According to DFT-HSE06, tellurium substituting for arsenic in InAs has a (1+/0) thermodynamic transition level above the valence band edge of 0.43 eV and a (1+/0) thermodynamic transition level below the conduction band edge of 0.00 eV.

According to r2SCAN+rVV10 with HSE06 band edges, the hydrogen interstitial in α-V2O5 in #59 has a (1+/0) thermodynamic transition level above the valence band edge of 2.46 eV and a (1+/0) thermodynamic transition level below the conduction band edge of 0.80 eV.

According to DFT-HSE06, the complex formed by hafnium substituting for zirconium and niobium substituting for zirconium in monoclinic ZrO2 has a (1+/0) thermodynamic transition level above the valence band edge of 3.80 eV, a (1+/0) thermodynamic transition level below the conduction band edge of 1.41 eV, a (0/1−) thermodynamic transition level above the valence band edge of 4.43 eV and a (0/1−) thermodynamic transition level below the conduction band edge of 0.78 eV.

According to DFT-HSE06, indium substituting for cadmium in defect chalcopyrite CdAl2Te4 has a (1+/0) thermodynamic transition level above the valence band edge of 1.90 eV, a (1+/0) thermodynamic transition level below the conduction band edge of 0.68 eV, a (0/1−) thermodynamic transition level above the valence band edge of 1.92 eV and a (0/1−) thermodynamic transition level below the conduction band edge of 0.65 eV.

According to DFT-HSE06, an yttrium interstitial in monoclinic LaY7O12 in #15 (remark: further charges may be stable) has a (3+/2+) thermodynamic transition level above the valence band edge of 4.22 eV, a (3+/2+) thermodynamic transition level below the conduction band edge of 1.35 eV, a (2+/1+) thermodynamic transition level above the valence band edge of 4.43 eV, a (2+/1+) thermodynamic transition level below the conduction band edge of 1.14 eV, a (1+/1−) thermodynamic transition level above the valence band edge of 4.85 eV and a (1+/1−) thermodynamic transition level below the conduction band edge of 0.72 eV.

At the r2SCAN with HSE06 band edges level, arsenic substituting for germanium in monoclinic GeTa2O6 in #9 shows a (1+/0) thermodynamic transition level above the valence band edge of 2.92 eV, a (1+/0) thermodynamic transition level below the conduction band edge of 0.38 eV, a (0/1−) thermodynamic transition level above the valence band edge of 2.98 eV and a (0/1−) thermodynamic transition level below the conduction band edge of 0.32 eV.

According to DFT-HSE06, the complex formed by aluminum substituting for silicon and fluorine substituting for oxygen in zircon-type HfSiO4 has a (1+/0) thermodynamic transition level above the valence band edge of 0.19 eV and a (1+/0) thermodynamic transition level below the conduction band edge of 7.05 eV.

According to r2SCAN with HSE06 band edges, chlorine substituting for oxygen in monoclinic Li5TaO5 in #12 (4i position, fractional coordinates 0.16, 0, 0.82) (remark: further charges may be stable) has a (1+/0) thermodynamic transition level above the valence band edge of 4.43 eV and a (1+/0) thermodynamic transition level below the conduction band edge of 0.93 eV.

According to r2SCAN+rVV10 with HSE06 band edges, a zinc antisite on the tellurium site in tetragonal Zn3BeTe4 in #121 has a (2+/1+) thermodynamic transition level above the valence band edge of 0.61 eV, a (2+/1+) thermodynamic transition level below the conduction band edge of 2.17 eV, a (1+/0) thermodynamic transition level above the valence band edge of 0.89 eV, a (1+/0) thermodynamic transition level below the conduction band edge of 1.89 eV, a (0/1−) thermodynamic transition level above the valence band edge of 1.46 eV and a (0/1−) thermodynamic transition level below the conduction band edge of 1.33 eV.

At the r2SCAN+rVV10 with HSE06 band edges level, nickel substituting for indium in tetragonal In2AsP in #122 shows a (0/1−) thermodynamic transition level above the valence band edge of 0.47 eV and a (0/1−) thermodynamic transition level below the conduction band edge of 0.43 eV.

According to DFT-HSE06, oxygen substituting for phosphorus in orthorhombic LaSi2P6 in #36 (site 8b, x/a = 0.21, y/b = 0.12, z/c = 0.04) has a (1+/1−) thermodynamic transition level above the valence band edge of 1.15 eV and a (1+/1−) thermodynamic transition level below the conduction band edge of 0.31 eV.

At the r2SCAN with HSE06 band edges level, magnesium substituting for copper in monoclinic Cu3In2GaSe6 in #5 (site 2b, x/a = 0, y/b = 0.25, z/c = 0.5) shows a (1+/0) thermodynamic transition level above the valence band edge of 0.94 eV and a (1+/0) thermodynamic transition level below the conduction band edge of 0.01 eV.

At the DD-RSH-CAM level, N on O's site in Sm2Ti2O5S2 in I4/mmm (site 8g at 0 0.5 0.1) (remark: further charges may be stable; 4f levels left out) shows a (1+/1−) thermodynamic transition level above the valence band edge of 0.05 eV and a (1+/1−) thermodynamic transition level below the conduction band edge of 2.65 eV.

According to DFT-HSE06, a lithium antisite on the strontium site in rhombohedral Li4SrP2 in #166 has a (0/1−) thermodynamic transition level above the valence band edge of 0.04 eV and a (0/1−) thermodynamic transition level below the conduction band edge of 1.61 eV.

According to r2SCAN with HSE06 band edges, a phosphorus-site vacancy in tetragonal GaAlP2 in #115 (remark: further charges may be stable) has a (3+/1+) thermodynamic transition level above the valence band edge of 0.24 eV, a (3+/1+) thermodynamic transition level below the conduction band edge of 2.05 eV, a (1+/0) thermodynamic transition level above the valence band edge of 1.47 eV, a (1+/0) thermodynamic transition level below the conduction band edge of 0.81 eV, a (0/1−) thermodynamic transition level above the valence band edge of 1.56 eV and a (0/1−) thermodynamic transition level below the conduction band edge of 0.73 eV.

According to DFT-HSE06, a magnesium interstitial in monoclinic MgP2O6 in #15 (remark: further charges may be stable) has a (2+/0) thermodynamic transition level above the valence band edge of 4.25 eV and a (2+/0) thermodynamic transition level below the conduction band edge of 3.49 eV.

At the r2SCAN with HSE06 band edges level, a nitrogen interstitial in triclinic Ga27As26N in #1 shows a (0/1−) thermodynamic transition level above the valence band edge of 0.77 eV and a (0/1−) thermodynamic transition level below the conduction band edge of 0.30 eV.

According to PBE0, the complex formed by chlorine substituting for oxygen and zinc substituting for aluminum in alpha-Al2O3 in #167 (remark: at or just beyond a band edge in HSE06) has a (0/2−) thermodynamic transition level above the valence band edge of 8.49 eV and a (0/2−) thermodynamic transition level below the conduction band edge of 0.36 eV.

At the DFT-HSE06 level, Al on Hf's site next to Si on Hf's site in HfZrO4 in Pc (an ordered alloy) (remark: some electrons of Al_Hf–Si_Hf(-3) may be the host's own) shows a (1−/3−) thermodynamic transition level above the valence band edge of 5.08 eV and a (1−/3−) thermodynamic transition level below the conduction band edge of 0.51 eV.

According to DFT-HSE06, iron substituting for zinc in monoclinic HgZnS2 in #8 (site 2a: 0.49 0 0.48) has a (1+/0) thermodynamic transition level above the valence band edge of 0.48 eV and a (1+/0) thermodynamic transition level below the conduction band edge of 1.04 eV.

At the PBE0 level, the complex formed by aluminum substituting for silicon and the hydrogen interstitial in quartz (SiO2) in #154 shows a (1+/0) thermodynamic transition level above the valence band edge of 0.55 eV.

At the DD-RSH-CAM level, the silicon interstitial in hexagonal La2O3 in #164 (remark: further charges may be stable) shows a (4+/2+) thermodynamic transition level above the valence band edge of 4.16 eV, a (4+/2+) thermodynamic transition level below the conduction band edge of 2.14 eV, a (2+/0) thermodynamic transition level above the valence band edge of 5.06 eV and a (2+/0) thermodynamic transition level below the conduction band edge of 1.23 eV.

At the DFT-HSE06 level, a tellurium antisite on the cadmium site in tetragonal Mg3CdTe4 in #115 (remark: further charges may be stable) shows a (2+/1+) thermodynamic transition level above the valence band edge of 0.38 eV, a (2+/1+) thermodynamic transition level below the conduction band edge of 2.40 eV, a (1+/0) thermodynamic transition level above the valence band edge of 0.74 eV, a (1+/0) thermodynamic transition level below the conduction band edge of 2.03 eV, a (0/2−) thermodynamic transition level above the valence band edge of 1.74 eV and a (0/2−) thermodynamic transition level below the conduction band edge of 1.03 eV.

According to DFT-HSE06, oxygen substituting for arsenic in rhombohedral Ca8AsP3I4 in #166 (remark: further charges may be stable) has a (1+/0) thermodynamic transition level above the valence band edge of 2.21 eV and a (1+/0) thermodynamic transition level below the conduction band edge of 0.06 eV.

According to DD-RSH-CAM, an oxygen-site vacancy in monoclinic Ca2HfZrO6 in #14 (4e Wyckoff site, (x, y, z) = (0.35, 0.04, 0.25)) (remark: further charges may be stable) has a (2+/1+) thermodynamic transition level above the valence band edge of 4.49 eV, a (2+/1+) thermodynamic transition level below the conduction band edge of 2.76 eV, a (1+/0) thermodynamic transition level above the valence band edge of 5.41 eV and a (1+/0) thermodynamic transition level below the conduction band edge of 1.84 eV.

According to DFT-HSE06, H vacancy in C4H5AgN2 in P21/c (site 4e at 0.16 0.48 0.11) has a (1+/0) thermodynamic transition level above the valence band edge of 0.54 eV, a (1+/0) thermodynamic transition level below the conduction band edge of 4.04 eV, a (0/1−) thermodynamic transition level above the valence band edge of 3.29 eV and a (0/1−) thermodynamic transition level below the conduction band edge of 1.29 eV.

At the r2SCAN with HSE06 band edges level, Ag vacancy in Ag8GeS6 in Pna21 (site 4a at 0.01 0.02 0) shows a (0/1−) thermodynamic transition level above the valence band edge of 0.06 eV and a (0/1−) thermodynamic transition level below the conduction band edge of 1.48 eV.

According to DFT-HSE06, fluorine substituting for sulfur in trigonal SrMg2S3 in #164 (2d (1/3, 2/3, z) with z = 0.8) has a (1+/0) thermodynamic transition level above the valence band edge of 3.50 eV and a (1+/0) thermodynamic transition level below the conduction band edge of 0.03 eV.

At the DFT-HSE06 level, a selenium-site vacancy in orthorhombic Mg2GeSe4 in #62 (on the 8d position, fractional coordinates 0.17, 0.52, 0.25) (remark: further charges may be stable) shows a (2+/0) thermodynamic transition level above the valence band edge of 0.76 eV and a (2+/0) thermodynamic transition level below the conduction band edge of 1.66 eV.

According to r2SCAN+rVV10 with HSE06 band edges, La on Ca's site in SrCaMgSbAs in Cmc21 has a (1+/0) thermodynamic transition level above the valence band edge of 1.54 eV and a (1+/0) thermodynamic transition level below the conduction band edge of 0.02 eV.

At the r2SCAN+rVV10 with HSE06 band edges level, indium substituting for tin in orthorhombic SnTe in #62 shows a (0/1−) thermodynamic transition level above the valence band edge of 0.00 eV and a (0/1−) thermodynamic transition level below the conduction band edge of 0.46 eV.

At the DD-RSH-CAM level, antimony substituting for tin in orthorhombic Ag2SnTeSe2 in #36 shows a (1+/0) thermodynamic transition level above the valence band edge of 0.57 eV, a (1+/0) thermodynamic transition level below the conduction band edge of 0.42 eV, a (0/1−) thermodynamic transition level above the valence band edge of 0.61 eV and a (0/1−) thermodynamic transition level below the conduction band edge of 0.38 eV.